| formula | symmetry | theory | result |
|---|---|---|---|
| Cl$_5$CsSn$_2$ | I4/mcm | DFT-r2SCAN | theoretical density 3.59 g/cc; formation energy with respect to competing phases -9 meV atom⁻¹; atomization energy per atom 3.19 eV per atom |
| AsIn$_3$Se$_3$ | P3m1 | DFT-r2SCAN | electron effective mass m* 0.10 m_e |